ScCa2SrSe4 (P2/m, #10) was studied in r2SCAN+rVV10, where its electrons per atom (filled shells, Sc 3d) equals 1.8, its band centre from the Fermi level (filled shells, Sc 3d) equals -3.08 eV, its electrons per atom (filled shells, Se 4p) equals 5.2 and its band centre from the Fermi level (filled shells, Se 4p) equals -4.31 eV.
PdMnCl6 (P-31m, #162) was studied in r2SCAN+U+rVV10, where its electrons per atom (filled shells, Mn 3d) equals 5.2, its band centre from the valence band top (filled shells, Mn 3d) equals -2.65 eV, its electrons per atom (filled shells, Pd 4d) equals 8.3, its band centre from the valence band top (filled shells, Pd 4d) equals -4.19 eV, its electrons per atom (filled shells, Cl 3p) equals 5.4 and its band centre from the valence band top (filled shells, Cl 3p) equals -2.34 eV.
Ba2Ag3InAl4 (P-4m2) was studied in r2SCAN meta-GGA, where its electrons per atom (filled shells, In 5p) equals 2.5, its band centre from the Fermi level (filled shells, In 5p) equals -2.83 eV, its electrons per atom (filled shells, Al 3p) equals 2.5 and its band centre from the Fermi level (filled shells, Al 3p) equals -2.23 eV.
NH4Al(CO3)(OH)2 (Pnma) was studied in r2SCAN+rVV10, where its electrons per atom (filled shells, N 2p) equals 4.2, its band centre from the valence band top (filled shells, N 2p) equals -6.51 eV, its electrons per atom (filled shells, H 1s) equals 0.4, its band centre from the valence band top (filled shells, H 1s) equals -6.64 eV, its electrons per atom (filled shells, Al 3p) equals 0.7 and its band centre from the valence band top (filled shells, Al 3p) equals -5.01 eV.
Within r2SCAN+rVV10, CeK2I2Cl4 (C2/m, #12) is found to have an electrons per atom (filled shells, K 3p) of 6.0, a band centre from the valence band top (filled shells, K 3p) of -12.22 eV, an electrons per atom (filled shells, Ce 5d) of 2.1, an electrons per atom (filled shells, Ce 4f) of 1.0, a band centre from the valence band top (filled shells, Ce 4f) of -0.97 eV and an electrons per atom (filled shells, I 5p) of 5.3.
Within r2SCAN+rVV10, C5H5Cl2CuNO (P21/c, #14) is found to have an electrons per atom (filled shells, N 2p) of 2.6, a band centre from the valence band top (filled shells, N 2p) of -7.31 eV, an electrons per atom (filled shells, H 1s) of 0.7, a band centre from the valence band top (filled shells, H 1s) of -6.21 eV, an electrons per atom (filled shells, Cu 3d) of 9.3 and a band centre from the valence band top (filled shells, Cu 3d) of -1.88 eV.
Within r2SCAN meta-GGA, AuRhLaGe2 (P4/nmm, #129) is found to have an electrons per atom (filled shells, Au 5d) of 9.6, a band centre from the Fermi level (filled shells, Au 5d) of -4.85 eV, an electrons per atom (filled shells, Ge 4s) of 1.4, a band centre from the Fermi level (filled shells, Ge 4s) of -8.87 eV, an electrons per atom (filled shells, Ge 4p) of 2.8 and a band centre from the Fermi level (filled shells, Ge 4p) of -3.13 eV.
Within r2SCAN+rVV10, Y6Sb2Te3S (C2/m, #12) is found to have an electrons per atom (filled shells, Y 4d) of 2.1, a band centre from the Fermi level (filled shells, Y 4d) of -3.36 eV, an electrons per atom (filled shells, Sb 5s) of 1.5, a band centre from the Fermi level (filled shells, Sb 5s) of -10.07 eV, an electrons per atom (filled shells, Sb 5p) of 3.9 and a band centre from the Fermi level (filled shells, Sb 5p) of -3.12 eV.
Within r2SCAN meta-GGA, Rh6MnMg5 (Cmmm, #65) is found to have an electrons per atom (filled shells, Mn 3d) of 5.5, a band centre from the Fermi level (filled shells, Mn 3d) of -2.72 eV, an electrons per atom (filled shells, Rh 4d) of 8.8 and a band centre from the Fermi level (filled shells, Rh 4d) of -1.94 eV.
Within r2SCAN meta-GGA, Hg2CsF8 (Immm, #71) is found to have an electrons per atom (filled shells, Cs 5p) of 6.0, a band centre from the Fermi level (filled shells, Cs 5p) of -5.36 eV, an electrons per atom (filled shells, Hg 5d) of 9.3, a band centre from the Fermi level (filled shells, Hg 5d) of -6.47 eV, an electrons per atom (filled shells, F 2p) of 5.6 and a band centre from the Fermi level (filled shells, F 2p) of -3.00 eV.
Within r2SCAN meta-GGA, CrMoLa2C3 (Cm, #8) is found to have an electrons per atom (filled shells, La 5d) of 2.1, an electrons per atom (filled shells, La 4f) of 0.2, a band centre from the Fermi level (filled shells, La 4f) of -1.95 eV, an electrons per atom (filled shells, Mo 4d) of 4.9, an electrons per atom (filled shells, Cr 3d) of 4.9 and a band centre from the Fermi level (filled shells, Cr 3d) of -2.39 eV.
InAuAgSc (F-43m, #216) was studied in r2SCAN meta-GGA, where its electrons per atom (filled shells, In 5s) equals 1.3, its band centre from the Fermi level (filled shells, In 5s) equals -6.32 eV, its electrons per atom (filled shells, In 5p) equals 2.8 and its band centre from the Fermi level (filled shells, In 5p) equals -3.12 eV.
C18H10Cl2N2O4 (P21/c) was studied in r2SCAN+rVV10, where its electrons per atom (filled shells, C 2p) equals 2.6, its band centre from the valence band top (filled shells, C 2p) equals -5.19 eV, its electrons per atom (filled shells, H 1s) equals 0.6, its band centre from the valence band top (filled shells, H 1s) equals -5.97 eV, its electrons per atom (filled shells, O 2p) equals 4.5 and its band centre from the valence band top (filled shells, O 2p) equals -4.48 eV.
TiCr3K3O8 (R-3m, #166) was studied in r2SCAN+U, where its electrons per atom (filled shells, K 3p) equals 5.9, its band centre from the valence band top (filled shells, K 3p) equals -13.39 eV, its electrons per atom (filled shells, Cr 3d) equals 4.1, its band centre from the valence band top (filled shells, Cr 3d) equals -2.05 eV, its electrons per atom (filled shells, Ti 3d) equals 1.9 and its band centre from the valence band top (filled shells, Ti 3d) equals -4.00 eV.
Ga2AgSr8 (C2/m, #12) was studied in r2SCAN meta-GGA, where its electrons per atom (filled shells, Ag 4d) equals 9.9, its band centre from the Fermi level (filled shells, Ag 4d) equals -4.64 eV, its electrons per atom (filled shells, Ga 4s) equals 1.7, its band centre from the Fermi level (filled shells, Ga 4s) equals -5.54 eV, its electrons per atom (filled shells, Ga 4p) equals 3.7 and its band centre from the Fermi level (filled shells, Ga 4p) equals -0.87 eV.
Within r2SCAN meta-GGA, LaIrGa4 (Cmcm) is found to have an electrons per atom (filled shells, Ga 4s) of 1.1, a band centre from the Fermi level (filled shells, Ga 4s) of -6.27 eV, an electrons per atom (filled shells, Ga 4p) of 1.9 and a band centre from the Fermi level (filled shells, Ga 4p) of -3.30 eV.